Crystal & Symmetry & Method & Calculated VBM–CBM gap [eV] \\
\hline
Cs8TeSe3 & I4/mmm & hybrid DFT (HSE06) & 2.6 \\
RbNaLi2Te2 & P4mm & r2SCAN+D3(BJ) & 2.5 \\
CdAs & Pbca & DFT (r2SCAN) & 0.4 \\
KTlCrO4 & Cmcm & hybrid DFT (HSE06) & 2.8 \\